DFT results

Q: What does rigid-ion Morse (force field) give for BaSrZr<sub>2</sub>O<sub>6</sub> (space group Fm-3m)?
A: The cell volume V is 583.4 Å³, the number of atoms in the cell is 40 and the volume per atom is 14.59 Å³.

Task: estimate the GGA-PBE result for Sr2ZrRuO6 (space group P4/mmm).
Answer: cell volume V (10 atoms) 135.2 Å³ and volume per atom 13.52 Å³

Task: estimate the r²SCAN result for ZrSnS3Se (space group C2/m).
Answer: cell volume V (24 atoms) 592.1 Å³

Q: What does PBEsol+U give for MgPt4Ag (space group F-43m)?
A: The cell volume V is 403.5 Å³, the number of atoms in the cell is 24 and the volume per atom is 16.81 Å³.

Task: estimate the r²SCAN result for Ti<sub>6</sub>Nb<sub>2</sub>Se (space group P-62m).
Answer: cell volume V (Z = 1) 155.2 Å³

Task: estimate the PET-MAD-S 1.6+D3(BJ) (machine-learned potential) result for Na3HCl2 (space group P-3m1).
Answer: cell volume V (6 atoms) 115.2 Å³ and volume per atom 19.21 Å³

Task: estimate the PET-OMat-S (machine-learned potential) result for Cu4MnTe4 (space group I-42m).
Answer: cell volume V 426.5 Å³ and number of formula units Z 2

Q: What does r²SCAN give for MgHfAu6 (space group C2/m)?
A: The cell volume V is 282.6 Å³ and the number of atoms in the cell is 16.

Q: What does r²SCAN give for Ba<sub>4</sub>CaCu<sub>3</sub>O<sub>8</sub> (space group I4/mmm)?
A: The cell volume V is 526.7 Å³ and the number of formula units Z is 2.

Task: estimate the LDA result for SrRhH7 (space group R3m).
Answer: cell volume V (hexagonal axes, 27 atoms) 295.6 Å³

Q: What does LDA give for ZnAlAsO (space group Pca2<sub>1</sub>)?
A: The cell volume V (Z = 4) is 253.2 Å³.

Q: What does PW91 give for ZrW<sub>3</sub>N<sub>4</sub> (space group Pm-3m)?
A: The cell volume V is 86.03 Å³ and the number of atoms in the cell is 8.

Q: What does PET-MAD-S 1.6 (machine-learned potential) give for WC-type niobium nitride (space group P-6m2)?
A: The cell volume V (2 atoms) is 21.91 Å³.

Q: What does r²SCAN give for Ge3Te4 (space group P1)?
A: The cell volume V (7 atoms) is 206.0 Å³ and the volume per atom is 29.43 Å³.

Task: estimate the r²SCAN result for CaIr2As2 (space group P3221).
Answer: cell volume V (15 atoms) 298.8 Å³ and volume per atom 19.92 Å³

Q: What does r2SCAN+U give for alpha-copper(II) orthovanadate (space group P-1)?
A: The cell volume V is 155.2 Å³, the number of atoms in the cell is 13 and the volume per atom is 11.94 Å³.

Task: estimate the r²SCAN result for CoPt2NiAl4 (space group Pm).
Answer: cell volume V 105.5 Å³, number of atoms in the cell 8 and volume per atom 13.19 Å³

Task: estimate the GGA-PBEsol result for V4MoGe3 (space group I4/mcm).
Answer: cell volume V 441.0 Å³ and number of formula units Z 4

Q: What does SevenNet-0 (machine-learned potential) give for MoCo<sub>3</sub> (space group I4/mmm)?
A: The cell volume V is 93.32 Å³ and the number of formula units Z is 2.

Task: estimate the PET-MAD-S 1.6 (machine-learned potential) result for Ca<sub>5</sub>AuZn<sub>4</sub> (space group P4/mmm).
Answer: cell volume V 242.1 Å³ and number of atoms in the cell 10

Task: estimate the LDA result for Zr<sub>2</sub>AuAl (space group I4/mmm).
Answer: cell volume V 145.3 Å³, number of atoms in the cell 8 and volume per atom 18.16 Å³

Q: What does r²SCAN give for B2 ScIr (space group Pm-3m)?
A: The cell volume V is 33.20 Å³, the number of atoms in the cell is 2 and the volume per atom is 16.60 Å³.

Q: What does AM05 give for K<sub>4</sub>Ge(P<sub>2</sub>S<sub>6</sub>)<sub>2</sub> (space group C2/c)?
A: The cell volume V is 2395 Å³, the number of atoms in the cell is 84 and the volume per atom is 28.51 Å³.

Task: estimate the HSE12s result for AuPd<sub>4</sub> (space group I4/mmm).
Answer: cell volume V (10 atoms) 154.9 Å³

Q: What does r²SCAN give for K<sub>3</sub>PuSi<sub>2</sub>O<sub>7</sub> (space group Cmcm)?
A: The cell volume V (Z = 4) is 845.0 Å³ and the volume per atom is 16.25 Å³.

Task: estimate the r²SCAN result for NbCr3Ga2C2 (space group P3m1).
Answer: cell volume V (Z = 1) 100.9 Å³

Q: What does GGA-PBEsol give for BeZnSi<sub>2</sub>P<sub>4</sub> (space group I-4)?
A: The cell volume V is 281.1 Å³, the number of formula units Z is 2 and the volume per atom is 17.57 Å³.

Task: estimate the r2SCAN+U result for LiFe<sub>3</sub>Mo<sub>2</sub>O<sub>8</sub> (space group C2/m).
Answer: cell volume V (Z = 2) 310.0 Å³

Task: estimate the r²SCAN result for Sn<sub>2</sub>Si (space group P-3m1).
Answer: cell volume V 179.7 Å³ and number of formula units Z 2

Task: estimate the r2SCAN+rVV10 result for titanium tritelluride (TiTe<sub>3</sub>) (space group P2<sub>1</sub>/m).
Answer: cell volume V (Z = 2) 219.3 Å³

Task: estimate the PET-OMat-S (machine-learned potential) result for FeCo3B4 (space group Pm).
Answer: cell volume V (8 atoms) 62.38 Å³

Q: What does r2SCAN+rVV10 give for Mg2SeBr2 (space group P-3m1)?
A: The cell volume V (Z = 1) is 120.3 Å³ and the volume per atom is 24.07 Å³.